Calculated properties

crystal; theory; remark; result
amorphous B52H23N15Si10 at 2.345 g/cm³; r2SCAN+rVV10; "a learned potential made the glass; this method failed its lab check; its conductivities tend to be low"; κAF(600 K) 1.42 W/m-K
amorphous In78Zn13Sn9 oxide; r2SCAN+rVV10; "a learned potential made the glass; this method failed its lab check; its conductivities tend to be low"; κAF(600 K) 0.918 W/m-K
amorphous As50Sb17Te33; r2SCAN+rVV10; "a learned potential made the glass; this method failed its lab check; its conductivities tend to be low"; κAF(600 K) 0.150 W/m-K
non-crystalline ZrO2–HfO2 (66 mol% ZrO2, 34 mol% HfO2); r2SCAN+rVV10; "a learned potential made the glass; this method failed its lab check; its conductivities tend to be low"; "κAF(100 K) 0.455 W/m-K; κAF(150 K) 0.648 W/m-K; κAF(200 K) 0.790 W/m-K; κAF(250 K) 0.890 W/m-K; κAF(400 K) 1.05 W/m-K; κAF(500 K) 1.09 W/m-K"
amorphous Hf60La30Si10 oxide; r2SCAN+rVV10; "a learned potential made the glass; this method failed its lab check; its conductivities tend to be low"; κAF(600 K) 0.863 W/m-K
non-crystalline Ge13As42Se45 (at.%); r2SCAN+rVV10; "a learned potential made the glass; this method failed its lab check; its conductivities tend to be low"; κAF(600 K) 0.155 W/m-K
non-crystalline Ge16Se54S30 (at.%); r2SCAN+rVV10; "a learned potential made the glass; this method failed its lab check; its conductivities tend to be low"; κAF(600 K) 0.121 W/m-K
non-crystalline In2O3–SnO2–Ga2O3 (40.9 mol% In2O3, 48.5 mol% SnO2, 10.6 mol% Ga2O3); r2SCAN+rVV10; "a learned potential made the glass; this method failed its lab check; its conductivities tend to be low"; "κAF(100 K) 0.443 W/m-K; κAF(150 K) 0.586 W/m-K; κAF(200 K) 0.685 W/m-K; κAF(250 K) 0.754 W/m-K; κAF(400 K) 0.860 W/m-K; κAF(500 K) 0.892 W/m-K"
non-crystalline C94H6 (ρ = 3.468 g/cm³); r2SCAN+rVV10; "a learned potential made the glass; the glass is under strong stress; this method failed its lab check; its conductivities tend to be low"; κAF(600 K) 4.36 W/m-K
non-crystalline (Al2O3)0.258(SiO2)0.327(MgO)0.239(SrO)0.176; r2SCAN+rVV10; "a learned potential made the glass; this method failed its lab check; its conductivities tend to be low"; κAF(600 K) 1.14 W/m-K
amorphous Hf51La29Sc20 oxynitride with 19% N; r2SCAN+rVV10; "a learned potential made the glass; this method failed its lab check; its conductivities tend to be low"; κAF(600 K) 0.885 W/m-K
non-crystalline Ga12Sb50Te38 (at.%); r2SCAN+rVV10; "a learned potential made the glass; this method failed its lab check; its conductivities tend to be low"; "κAF(100 K) 0.143 W/m-K; κAF(150 K) 0.149 W/m-K; κAF(200 K) 0.151 W/m-K; κAF(250 K) 0.152 W/m-K; κAF(400 K) 0.153 W/m-K; κAF(500 K) 0.153 W/m-K"